AlVNb$_{2}$O$_{8}$ (aluminum vanadium niobium oxide) [Cm], non-spin-polarized | PBEsol | energy difference E − E$_{FM}$ (reference initialized as FM) 406.2 meV per V atom